Computed values

According to PBE0, Li1 Mo2 O8 Y1 [I-4, No. 82] has a band gap by PBE0 of 5.39 eV.